First-principles data

With PET-OMat-S (machine-learned potential), we obtain for Ru2Al3 in I4/mmm, tetragonal a unit cell volume (10 atoms) of 138.4 Å³.
Calculations on Hf6CN2 in P-31m, trigonal with r²SCAN yield a volume of the conventional unit cell of 142.1 Å³, a number of formula units Z of 1 and a volume per atom of 15.78 Å³.
Calculations on CdMnAu2 in Fm-3m, cubic with WC yield a unit cell volume of 274.0 Å³, a number of atoms in the cell of 16 and a volume per atom of 17.12 Å³.
Calculations on theta-Al2O3 in C2/m, monoclinic with PBEsol yield a unit-cell volume of 189.2 Å³ and a number of atoms in the cell of 20.
With r²SCAN, we obtain for Cs2NaAlBi2 in Ibam, orthorhombic a cell volume V (Z = 4) of 951.1 Å³.
Calculations on InGa3Al2N6 in Cm with PET-MAD-S 1.6 (machine-learned potential) yield a unit-cell volume (Z = 2) of 280.3 Å³.
With r²SCAN, we obtain for Zr2Ge in I4/mcm, tetragonal a cell volume of 240.5 Å³ and a number of atoms in the cell of 12.
With PBE, we obtain for Nb4Mn5Ni3 in P-6m2, hexagonal a unit cell volume of 157.6 Å³ and a number of formula units Z of 1.
With PBEsol, we obtain for Hf3GeN2 in P63/mmc a unit cell volume of 163.2 Å³, a number of atoms in the cell of 12 and a volume per atom of 13.60 Å³.
Calculations on Ba2PtH4 in I4/mmm, tetragonal with mBEEF yield a unit cell volume of 254.5 Å³, a number of formula units Z of 2 and a volume per atom of 18.18 Å³.
With r2SCAN+rVV10+SOC, we obtain for MgCd3S4 in I-42m a cell volume V (16 atoms) of 389.4 Å³.
Calculations on PbSn3Se3S in Amm2, orthorhombic with PBEsol yield a unit-cell volume (Z = 2) of 417.7 Å³.
With r²SCAN, we obtain for Ca2ZnSi in P21/m, monoclinic a volume of the conventional unit cell of 197.5 Å³ and a number of formula units Z of 2.
Calculations on Nb5WCr4 in P4/mmm with PET-OMat-S (machine-learned potential) yield a volume of the conventional unit cell of 154.2 Å³, a number of formula units Z of 1 and a volume per atom of 15.42 Å³.
Calculations on Al3Ta3N8 in Pm, monoclinic with PET-OMat-S+D3(BJ) (machine-learned potential) yield a cell volume of 184.5 Å³ and a number of atoms in the cell of 14.
With PET-OMat-S (machine-learned potential), we obtain for B2 NiGa a unit-cell volume of 24.71 Å³ and a number of formula units Z of 1.
Calculations on PdAlTe4 in P2/m, monoclinic with r2SCAN+rVV10 yield a cell volume of 154.0 Å³ and a number of atoms in the cell of 6.
With HSE06, we obtain for Cu5Ge in P2/m, monoclinic a cell volume V (Z = 1) of 74.84 Å³ and a volume per atom of 12.47 Å³.
Calculations on TaRu3 in Pm-3m with r²SCAN yield a volume of the unit cell of 58.41 Å³, a number of atoms in the cell of 4 and a volume per atom of 14.60 Å³.
With r²SCAN, we obtain for Fe3Pt in R-3m, rhombohedral a conventional cell volume (hexagonal axes) of 156.8 Å³, a number of formula units Z of 3 and a volume per atom of 13.07 Å³.
Calculations on AuCu in I41/amd, tetragonal with PET-OMAD-S (machine-learned potential) yield a unit cell volume (Z = 4) of 114.4 Å³ and a volume per atom of 14.30 Å³.
With PBEsol, we obtain for Ti2PSb in P63/mmc, hexagonal a unit-cell volume of 139.8 Å³ and a number of formula units Z of 2.
With r2SCAN+rVV10, we obtain for RbAuTe in P63/mmc, hexagonal a unit-cell volume of 196.7 Å³ and a number of atoms in the cell of 6.
Calculations on MgSc2GeN4 in I-42m, tetragonal with LDA yield a unit cell volume (Z = 2) of 204.2 Å³.
With PBEsol, we obtain for NbWO4 in I-4m2, tetragonal a conventional cell volume of 133.1 Å³ and a number of formula units Z of 2.
Calculations on rhombohedral double perovskite Ba2BiTaO6 with r²SCAN yield a conventional cell volume (hexagonal axes) of 473.7 Å³ and a number of atoms in the cell of 30.
Calculations on calcite-type FeBO3 in R-3c with PBE (remark: not the ground state) yield a unit cell volume (hexagonal axes, 30 atoms) of 280.3 Å³.
With vdW-DF-C09, we obtain for ScFBrI in R3m a volume of the unit cell (hexagonal axes) of 265.0 Å³ and a number of formula units Z of 3.
Calculations on Mo3CrRh11Pt in Amm2, orthorhombic with r²SCAN yield a unit cell volume of 448.3 Å³ and a number of formula units Z of 2.
Calculations on W3Si4 in I4/mmm, tetragonal with PBEsol yield a conventional cell volume of 191.4 Å³ and a number of atoms in the cell of 14.
With r²SCAN, we obtain for Mg2Ni3GaH2 in P4/mmm a unit-cell volume (8 atoms) of 86.32 Å³ and a volume per atom of 10.79 Å³.
With SevenNet-0+D3(BJ) (machine-learned potential), we obtain for Ba3Sr3PbSnO2 in P-4m2 a conventional cell volume (Z = 1) of 302.3 Å³.